Calculated properties

According to first-order quasi-harmonic phonons in HSE06 (with r2SCAN's k-mesh correction), chalcopyrite copper indium ditelluride (CuInTe2) has a mean linear thermal expansion at 300 K by HSE06 of 10.5 10⁻⁶/K, a mean linear thermal expansion from 300 to 1000 K by HSE06 of 10.9 10⁻⁶/K, a mean Grüneisen parameter at 300 K by HSE06 of 1.09, a thermal pressure coefficient at 300 K by HSE06 of 1.43 MPa/K, a Reuss bulk modulus at 300 K by HSE06 of 44.1 GPa and a heat capacity at constant pressure at 300 K by HSE06 of 98.0 J/(mol K). In the lab, it shows a linear thermal expansion coefficient of 7.1 10⁻⁶/K and a bulk modulus of 36 GPa (chalcopyrite). At the r²SCAN level, SiSnO4 [P21/c] shows a lowest optical phonon at the zone centre (negative if imaginary) of 146.1 cm⁻¹, a mean linear thermal expansion coefficient at 300 K of 5.028 10⁻⁶/K, a mean Grüneisen parameter at 300 K of 1.261, a heat capacity at constant pressure at 300 K of 99.24 J/(mol K) and an entropy at 298.15 K of 78.42 J/(mol K). According to r2SCAN+rVV10, a-PbBiGaO$_{x}$ (Pb:Bi:Ga = 40:35:25) (remark: a learned potential made the glass) has a vibrational entropy at 300 K of 3.57 k_B per atom and a zero-point energy of 50.6 meV/atom. At the PBEsol+DMFT at 600 K with a fixed double counting level, TiNbB2 [Amm2] shows a magnetic ions' share of the states at the poorer edge of the gap by DMFT, taken as 0 if there is no gap or a wide band sets it of 0.00 % and an electronic heat capacity coefficient by DMFT of 4.460 mJ/(mol K²). At the PBEsol, harmonic level, TaCo2B2 [I4/mmm] shows a ratio of the lowest phonon gap's upper edge to its lower (1 if there is no gap) by PBEsol of 1.13, a zero-point energy by PBEsol of 66.7 meV per atom, a vibrational entropy at 298 K by PBEsol of 94.5 J/(mol K) and a harmonic heat capacity per volume at 298 K by PBEsol of 3.36 MJ/(m³·K). At the r²SCAN level, SrZnB$_{2}$O$_{5}$ [C2] shows an isochoric heat capacity (50 K) of 29.7 J/(mol K), an isochoric heat capacity (100 K) of 68.4 J/(mol K), an isochoric heat capacity (200 K) of 115.2 J/(mol K), an isochoric heat capacity (298 K) of 144.9 J/(mol K), an isochoric heat capacity (600 K) of 189.9 J/(mol K) and an isochoric heat capacity (1000 K) of 209.7 J/(mol K). At the r²SCAN level, Co–P amorphous alloy (87 at.% Co and 13 at.% P) (remark: a learned potential made the glass) shows a vibrational entropy at 300 K of 3.46 k_B per atom and a zero-point energy of 38.6 meV/atom. At the r2SCAN, quasi-harmonic to first order, at constant pressure, with the electrons' part, if any level, Ba$_{2}$ScSbO$_{6}$ [Fm$\bar{3}$m] shows a heat capacity at constant pressure at 300 K by r2SCAN of 205 J/(mol K). At the r2SCAN+rVV10 level, a-HfLuO$_{x}$ (Hf:Lu = 50:50) (remark: a learned potential made the glass) shows a vibrational entropy at 300 K of 2.67 k_B per atom and a zero-point energy of 62.5 meV/atom. At the r²SCAN level, Mg$_{4}$TiIn$_{5}$ [P4/mmm] shows an energy above hull of 39 meV/atom, a cohesive energy of 2.49 eV/atom, a states at Fermi level of 0.45 per eV per atom, an unenhanced Sommerfeld coefficient of 10.7 mJ/(mol K²) and a density of 5.46 g/cm³. At the r²SCAN level, SrCuSn$_{3}$ [Cmcm] shows an energy above hull of 8 meV/atom, a cohesive energy of 3.46 eV/atom, a states at Fermi level of 0.33 per eV per atom, an unenhanced Sommerfeld coefficient of 3.85 mJ/(mol K²), a density of 6.46 g/cm³ and a formation energy with spin-orbit coupling of -0.364 eV/atom. At the r²SCAN level, YNi2Al3 [Cmcm] shows an energy above hull of 45 meV/atom, a cohesive energy of 4.67 eV/atom, a states at Fermi level of 0.42 per eV per atom, an unenhanced Sommerfeld coefficient of 6.00 mJ/(mol K²) and a density of 4.99 g/cm³. At the r2SCAN+rVV10 level, Ba$_{3}$Pt$_{2}$Bi$_{7}$ [P2/m] shows an energy above hull of 59 meV/atom, a cohesive energy of 3.72 eV/atom, a states at Fermi level of 0.48 per eV per atom, an unenhanced Sommerfeld coefficient of 13.6 mJ/(mol K²), a density of 9.83 g/cm³ and a formation energy with spin-orbit coupling of -0.635 eV/atom. At the r2SCAN+rVV10 level, SrPdSb [P$\bar{6}$m2] shows an energy above hull of 0.0 meV/atom, a cohesive energy of 4.06 eV/atom, a states at Fermi level of 0.49 per eV per atom, an unenhanced Sommerfeld coefficient of 3.45 mJ/(mol K²), a density of 6.53 g/cm³ and a formation energy with spin-orbit coupling of -0.997 eV/atom. At the r2SCAN+rVV10 level, Au3SnSb3 [P-1] shows an energy above hull of 134 meV/atom, a cohesive energy of 3.27 eV/atom, a states at Fermi level of 0.39 per eV per atom, an unenhanced Sommerfeld coefficient of 6.37 mJ/(mol K²), a density of 10.01 g/cm³ and a formation energy with spin-orbit coupling of 0.054 eV/atom. According to r²SCAN, NiOTe [P4/nmm] has an energy above hull of 278 meV/atom, a cohesive energy of 3.76 eV/atom, a states at Fermi level of 0.25 per eV per atom, an unenhanced Sommerfeld coefficient of 1.74 mJ/(mol K²), a density of 6.39 g/cm³ and a formation energy with spin-orbit coupling of -0.500 eV/atom.